Computed values

Task: estimate the vdW-DF-C09 result for HfWTiN3 in Imm2.
Answer: conventional cell volume 124.2 Å³ and number of formula units Z 2

Task: estimate the GGA-PBEsol result for tetragonal ordered Sn0.5Ge0.5O2 in I-4m2.
Answer: cell volume V 145.8 Å³ and number of atoms in the cell 12